Computed values

[r²SCAN] IrPdSb (P21/m): imaginary part of the dielectric constant due to interband transitions at 0.5 eV = 39, imaginary part of the dielectric constant due to interband transitions at 0.75 eV = 30, imaginary part of the dielectric constant due to interband transitions at 1 eV = 18, imaginary part of the dielectric constant due to interband transitions at 1.25 eV = 19, imaginary part of the dielectric constant due to interband transitions at 1.5 eV = 25, imaginary part of the dielectric constant due to interband transitions at 2 eV = 26
[r²SCAN+rVV10] P6_422 tantalum disilicide (10-11)/I4/m digallium pentatelluride (100) interface: shortest nearest-neighbor distance across the interface = 2.61 Å, interfacial dipole shift = -0.68 eV
[r²SCAN + SOC] Fe5Co2 intermetallic (I4/mmm, tetragonal): Co orbital moment for magnetization along the c axis = 0.060 μ_B, orbital moment per Co atom (M ∥ a) = 0.060 μ_B
[GGA-PBEsol] BiTeS (C2/m, monoclinic), +1.2% [010] uniaxial strain: average transverse strain = -0.413 %
[r²SCAN] stishovite (silica) (P4_2/mnm, tetragonal): me* (∥ ab) = 0.50 m_e, electron effective mass me* along the c direction = 0.39 m_e; vs measured: SiO2 (amorphous): electron mass 0.5 m_e (film, tunnelling effective mass, thermally grown thin oxide, Fowler-Nordheim tunnelling)
[HSE06] lanthanum rhodium fluoride LaRhF7 (P2_1/c, monoclinic): maximum magnitude of the atomic-sphere moment μ(Rh) = 0.61 μ_B
[r²SCAN] Ti2AlSn intermetallic (P4/mmm, tetragonal), hafnium incorporated on the titanium sublattice (HfTi), 1 in every 16 substituted: ΔE_sub = 0.18 eV
[r²SCAN + SOC] vanadyl phosphate (VO(PO4)) (P4/nmm, tetragonal): r2SCAN-calculated gap including spin-orbit effects = 1.73 eV
[r²SCAN] polar orthorhombic hafnium oxide (Pca2_1, orthorhombic), scandium–lanthanum defect pair (ScHf–LaHf) (remark: the host may rearrange around La_Hf–Sc_Hf(0)): pairing energy (La_Hf[0] + Sc_Hf[0] → (La_Hf–Sc_Hf)[0], positive if bound) = 0.67 eV
[r²SCAN+U+rVV10] francium manganese oxide Fr3MnO4 (Imm2, orthorhombic): shortest Mn–O distance = 1.69 Å, shortest Fr–O distance = 2.81 Å
[r²SCAN+rVV10] Rb5Au3O2 (Pbam): rms displacement of Rb along the a axis at 298 K = 0.166 Å, rms displacement u_rms of Rb along [010] at T = 298 K = 0.162 Å, Rb c-axis RMS displacement at 298 K = 0.166 Å, rms displacement of Au along the a axis at 298 K = 0.171 Å, rms displacement u_rms of Au along [010] at T = 298 K = 0.163 Å, Au c-axis RMS displacement at 298 K = 0.160 Å
[GGA-PBEsol] CdAg2GeS4 (I-42m, tetragonal), at the lattice parameters of Ag2CdSnS4: lowest q = 0 optical phonon frequency ν_opt (minus sign if imaginary) = 43.40 cm^-1
[r²SCAN] NpAsS (P2_1/m, monoclinic): avg. Bader charge (Np) = 1.76 e, avg. Bader charge (As) = -0.52 e, avg. Bader charge (S) = -1.25 e
[r²SCAN] Zr2Rh3Cu intermetallic (P-3m1, trigonal): Cu quadrupolar coupling magnitude = 2.06 MHz, highest NQR transition frequency for Cu = 1.03 MHz
[r²SCAN] W2CuPt (Pmmm): DOS near EF (about ±0.2 eV) = 0.499 states/eV per atom, mean carrier speed at the Fermi energy = 5.215 10⁵ m/s, polarization-averaged intraband plasma energy = 5.783 eV, ρ × λ (directional average) = 10.14 10⁻¹⁶ Ω m²
[r²SCAN + SOC] sodium magnesium antimonide NaMgSb (P4/nmm, tetragonal): spin-orbit-induced spin splitting in the valence band = 0.00 meV, α (VB spin splitting) = 0.00 eV Å, spin splitting ΔCB = 0.00 meV, spin-splitting coefficient αCB = 0.00 eV Å